Computed values

Task: estimate the r²SCAN result for a neutral Ru-on-Y antisite in LaYRu4 in F-43m (24-atom cell, from the pure elements).
Answer: E<sub>form</sub> 3.6 eV

Task: estimate the HSE result for Pt<sub>2</sub>CuGa in Cmmm.
Answer: electronic density of states near the Fermi level (within about 0.2 eV) 0.224 states/eV per atom and average v<sub>F</sub> 10.40 10⁵ m/s

Task: estimate the r²SCAN result for LaYIn in I4mm.
Answer: La 5d projected DOS at the Fermi level (states/eV per La atom) 0.58, La 4f projected DOS at the Fermi level (states/eV per La atom) 0.062, Y 4d projected DOS at the Fermi level (states/eV per Y atom) 0.56, In 5s projected DOS at the Fermi level (states/eV per In atom) 0.010 and In 5p projected DOS at the Fermi level (states/eV per In atom) 0.35

Task: estimate the r2SCAN+U result for MnGaIrO<sub>6</sub> in C2/c (at 600 kelvin).
Answer: phonon frequency below which 50% of the heat is carried for a grain size of 100 nm 81 1/cm and phonon frequency below which 90% of the heat is carried for a grain size of 100 nm 241 1/cm

Q: What does rev-vdW-DF2 give for Ag<sub>2</sub>AuIn in P4/mmm?
A: The softest optical mode frequency at q = 0 (negative if unstable) is 70.42 1/cm.

Task: estimate the r2SCAN+SOC result for Ag2AuAlF6 in C2/m.
Answer: intrinsic electrical conductivity divided by the relaxation time at 900 K 0.00026 ×10¹⁸ per Ω m s

Q: What does r²SCAN give for MgCoB<sub>4</sub> in Cmmm (spin-orbit: if heavy)?
A: The electrical resistivity due to phonon scattering at 300 K in the direction of highest conductivity (r²SCAN plus any spin-orbit coupling correction) is 13.58 μΩ cm, the resistivity anisotropy ρ<sub>max</sub>/ρ<sub>min</sub> (r2SCAN, with any spin-orbit correction) is 2.21, the Ziman resistivity ρ<sub>e</sub>-ph at T = 77 K (r²SCAN plus SOC correction, if any) is 0.59 μΩ cm, the temperature coefficient of the phonon-limited resistivity at 300 K is 0.554 % per K, the Drude momentum relaxation time of electrons at 300 K in r2SCAN, with any spin-orbit coupling correction included is 33.7 fs and the r²SCAN intraband plasma frequency with spin-orbit coupling correction, if any is 2.64 eV.

Q: What does r²SCAN give for Sc4GeSbTe2 in P2/m?
A: The C<sub>46</sub> is 14.7 GPa.

Q: What does r²SCAN give for the point defect W<sub>Re</sub> in K<sub>4</sub>Re<sub>2</sub>OCl<sub>10</sub> in Fmmm (1-in-4 replacement) (remark: not the ground state)?
A: The net spin magnetic moment per cell is 5 Bohr magnetons.

Q: What does r2SCAN+rVV10 with HSE06 band edges give for NiAl(110) on ZrO2(001) (baddeleyite structure)?
A: The Schottky barrier to the conduction band is 1.13 eV.

Q: What does HSE give for CsBrF<sub>4</sub> in Immm?
A: The theoretical minimum direct band gap is 5.17 eV and the theoretical E<sub>g</sub> (with SOC) is 5.13 eV.

Task: estimate the r2SCAN+rVV10 result for TiNiBi in Pmma.
Answer: small-sphere absorption in water over the 400–700 nm range 12 μm²/μm³ and small-sphere absorption in water over the 700–1350 nm range 4.6 μm²/μm³

Task: estimate the GGA-PBEsol result for BaAgP in I4<sub>1</sub>md.
Answer: softest optical mode frequency at q = 0 (negative if unstable) 65.45 1/cm, lattice thermal conductivity (κ<sub>xx</sub> + κ<sub>yy</sub> + κ<sub>zz</sub>)/3 at 300 K 2.976 W/mK, phonon thermal conductivity κ<sub>ph</sub> in the plane normal to c at 300 K 3.083 W/mK, lattice thermal conductivity in the c direction at 300 K 2.761 W/mK and isotopically pure lattice thermal conductivity κ<sub>pure</sub> at 300 K, averaged over x, y and z 2.993 W/mK

Task: estimate the r²SCAN result for Hf<sub>6</sub>AuSn in Pm-3.
Answer: theoretical E<sub>g</sub> (with SOC) 0.00 eV

Task: estimate the r²SCAN result for YCoSi<sub>2</sub> in P2<sub>1</sub>/m.
Answer: cobalt site moment 0.60 Bohr magnetons

Task: estimate the r2SCAN+rVV10 result for Ge3S2Se3Te in P3m1.
Answer: formation energy from the elements -0.2 eV atom⁻¹

Q: What does BLYP give for V4CrMn in P4/mmm (+2.4% biaxial strain in the (100) plane)?
A: The theoretical energy band gap is 0.0 eV.

Task: estimate the r²SCAN result for Sc<sub>3</sub>RuRh<sub>2</sub>Ga<sub>3</sub> in P-62m.
Answer: absorptive part ε<sub>2</sub> of the interband dielectric function averaged from 800 to 2500 nm 34

Task: estimate the r²SCAN result for CaSc<sub>2</sub>Au<sub>3</sub> in P4/mmm.
Answer: V/N 21 Å3/atom

Task: estimate the r2SCAN+U result for CuPt<sub>3</sub>O<sub>6</sub> in Cmmm.
Answer: free-carrier plasma frequency 1.87 eV, RMS Fermi velocity 3.07 ×10⁵ m/s, ρ<sub>0λ</sub> product 45.7 ×10⁻¹⁶ Ω m², minimum plasma energy ħω_p 0.93 eV, largest principal value of ω<sub>p</sub> 2.89 eV and electrical resistivity times electron mean free path (ρ·λ) for transport along the best axis 21.6 ×10⁻¹⁶ Ω m²

Q: What does r²SCAN give for ZrTi<sub>2</sub>Ru<sub>3</sub> in P4/mmm?
A: The absorptive part ε<sub>2</sub> of the interband dielectric function averaged from 800 to 2500 nm is 23.

Task: estimate the HSE result for BeCN2 in Cm.
Answer: theoretical minimum direct band gap 4.05 eV and theoretical E<sub>g</sub> (with SOC) 3.76 eV

Task: estimate the r2SCAN+SOC result for ZnSc2S4 in Fd-3m (remark: The undoped crystal's own electrons and holes change the coefficient by 10 μV/K or more up to 10¹⁸ per cm³ at 900 K, and the second set's often at heavier doping and lower temperature too. Those values hang on the gap, and on giving electrons and holes the same relaxation time. r2SCAN usually makes a gap too narrow. HSE06 gives these bands a gap of 1.53 eV).
Answer: thermoelectric power of the undoped crystal at 600 K -320 uV/K and thermoelectric power of the undoped crystal at 900 K -194 uV/K

Q: What does r2SCAN+rVV10 give for PbLu2Se4 in Pnma?
A: The nearest-neighbour bond length d(Lu–Se) is 2.76 Å and the nearest-neighbour bond length d(Pb–Se) is 3.05 Å.